Simulation summary

GaTeCl [Pnnm], substitutional F impurity at the Te site (FTe), in the growth that favours it most / r2SCAN+rVV10 with HSE06 band edges (remark: further charges may be stable) / formation energy with Fermi level at valence band top (charge +1): 0.65 eV / formation energy with Fermi level at valence band top (charge 0): 2.04 eV / formation energy with Fermi level at valence band top (charge -1): 3.26 eV
Ca3Al2P4 [C2/c], H in an interstitial position (H_i), in the growth that favours it most / r2SCAN with HSE06 band edges / formation energy with Fermi level at valence band top (charge +1): 0.57 eV / formation energy with Fermi level at valence band top (charge -1): 2.86 eV
Mg2(SeO3)F2 [Pnma], O-on-F antisite (OF), in the growth that favours it most / r2SCAN with HSE06 band edges / formation energy with Fermi level at valence band top (charge 0): 1.69 eV / formation energy with Fermi level at valence band top (charge -1): 4.28 eV
TiSn3O8 [Immm], Ti on Sn's site, site 2b at 0 0.5 0.5, in the growth that favours it most / r2SCAN with HSE06 band edges / formation energy with Fermi level at valence band top (charge 0): 0.00 eV
beta-Si3N4, substitutional Fe impurity at the Si site (FeSi), in the growth that favours it most / r2SCAN with HSE06 band edges / formation energy with Fermi level at valence band top (charge -4): 20.85 eV
alpha-Bi2O2(SeO3), substitutional La impurity at the Bi site (LaBi), site 8d at 0.11 0.09 0.47, in the growth that favours it most / r2SCAN+rVV10 with HSE06 band edges (remark: Its formation energy is below zero at every Fermi level, so either the crystal takes up this defect in bulk, or a competing phase that would limit it isn't listed) / formation energy with Fermi level at valence band top (charge +3): -1.77 eV / formation energy with Fermi level at valence band top (charge 0): -0.12 eV
Ca2SiSe4 [Pnma], Si on Se's site, site 8d at 0.17 0.54 0.26, in the growth that favours it most / r2SCAN+rVV10 with HSE06 band edges (remark: further charges may be stable) / formation energy with Fermi level at valence band top (charge -2): 8.91 eV
PdSe2 [P2_1/c], substitutional Br impurity at the Se site (BrSe), in the growth that favours it most / r2SCAN+rVV10 with HSE06 band edges (remark: further charges may be stable) / formation energy with Fermi level at valence band top (charge 0): 1.57 eV / formation energy with Fermi level at valence band top (charge -1): 2.33 eV
Mg2GeO4 [Pnma], interstitial Mg, in the growth that favours it most / r2SCAN with HSE06 band edges (remark: further charges may be stable) / formation energy with Fermi level at valence band top (charge +2): -3.79 eV / formation energy with Fermi level at valence band top (charge +1): 0.63 eV / formation energy with Fermi level at valence band top (charge 0): 5.16 eV
ferroelectric orthorhombic ZrO2, substitutional Ag impurity at the Zr site (AgZr), in the growth that favours it most / r2SCAN with HSE06 band edges / formation energy with Fermi level at valence band top (charge -1): 5.22 eV / formation energy with Fermi level at valence band top (charge -2): 7.23 eV / formation energy with Fermi level at valence band top (charge -3): 10.13 eV
Ag2CuPSe4 [I-4], Se vacancy defect (VSe), in the growth that favours it most / r2SCAN with HSE06 band edges (remark: further charges may be stable) / formation energy with Fermi level at valence band top (charge +2): 1.34 eV / formation energy with Fermi level at valence band top (charge 0): 1.21 eV
Sr4Zr3TiO12 [P-1], Zr vacancy, site 1b at 0 0 0.5, in the growth that favours it most / r2SCAN with HSE06 band edges (remark: further charges may be stable) / formation energy with Fermi level at valence band top (charge +4): 0.89 eV / formation energy with Fermi level at valence band top (charge 0): 5.51 eV / formation energy with Fermi level at valence band top (charge -1): 7.05 eV / formation energy with Fermi level at valence band top (charge -2): 8.65 eV / formation energy with Fermi level at valence band top (charge -4): 10.95 eV